Q: What does the learned potential PET-OMATPES (at r²SCAN's structures) give for α-FeSO4 (Cmcm)?
A: The formation energy by a learned potential is -1.522 eV per atom, the height by a learned potential above the mixture, or above the other try is -121 meV per atom and the pressure by a learned potential at DFT's cell is -1.5 GPa.
Measurements on it find a formation enthalpy of -928.85 kJ/mol (298 K).